Calculations on BaSr2V3O9 (P-3m1) with PBEsol+DMFT yield a γ of 20.49 mJ/(mol K²).
Calculations on the (100) surface of tetragonal nickel selenide (NiSe) (P42/mnm) (9.6 Å thick film) with PBEsol+DMFT yield a γ of 7.104 mJ/(mol K²).